Calculated properties

formula & space group & system & functional & theoretical energy band gap [eV] \\
\hline
Ag1 Cu1 S4 Sr2 & C2/m & - & HSE & 0.9 \\
Ca2 Sr1 Te3 & P-3m1 & - & DFT-LDA & 1.5 \\
FePd7 & I4/mmm & - & r2SCAN+rVV10 & 0.0 \\
Hf3 Nb3 Pt2 & Pmm2 & -1.5% [010] uniaxial strain & HSE & 0.0 \\
Fe1 Hf1 Mn1 Si2 & I-4m2 & - & HSE & 0.0 \\
Ca8 O16 Pb1 Zn7 & Cm & - & DD-r2SCANH with spin-orbit coupling & 3.5 \\
Hf2 Te6 Ti1 & C2/m & +2% (100) biaxial strain & HSE06+D3(BJ) & 0.0 \\
Bi2 Ce1 Ni1 & P4/nmm & - & HSE & 0.0 \\